Simulation summary

Calculations on Tl3TeBr (space group C2/m) (+1.5% (100) biaxial strain) with HSE yield a lowest ω_opt(Γ) (< 0 if imaginary) of 13.86 1/cm. With HSE, we obtain for Hf31RuO64 (space group Cm) a calculated E_gap of 2.90 eV. With r²SCAN, we obtain for Ti4NbIr (space group C2/m) a mean Bader effective charge QB of Ti of 0.87 e, a mean Bader effective charge QB of Nb of -0.70 e and a mean Bader effective charge QB of Ir of -2.79 e. With r²SCAN, we obtain for Cs2B12H12 (space group Fm-3) an ωLO,max of 2570 1/cm.